Mg3V2O8 in Cmce was studied in DFT (r2SCAN), where its rms displacement along one axis (O, 0 K) equals 5.5 pm, its rms displacement along one axis (O, 300 K) equals 7.9 pm, its rms displacement along one axis (Mg, 0 K) equals 5.1 pm, its rms displacement along one axis (Mg, 300 K) equals 7.5 pm, its rms displacement along one axis (V, 0 K) equals 3.6 pm and its rms displacement along one axis (V, 300 K) equals 6.1 pm.
Pb7SnTe8 in Fm-3m was studied in DFT (r2SCAN), where its rms displacement along one axis (Sn, 0 K) equals 5.0 pm, its rms displacement along one axis (Sn, 300 K) equals 14.9 pm, its rms displacement along one axis (Te, 0 K) equals 4.2 pm, its rms displacement along one axis (Te, 300 K) equals 11.1 pm, its rms displacement along one axis (Pb, 0 K) equals 4.2 pm and its rms displacement along one axis (Pb, 300 K) equals 13.5 pm.
Within DFT (r2SCAN), Li7VN4 in P42/nmc is found to have a rms displacement along one axis (Li, 0 K) of 8.0 pm, a rms displacement along one axis (Li, 300 K) of 10.5 pm, a rms displacement along one axis (N, 0 K) of 5.4 pm, a rms displacement along one axis (N, 300 K) of 7.2 pm, a rms displacement along one axis (V, 0 K) of 3.5 pm and a rms displacement along one axis (V, 300 K) of 5.6 pm.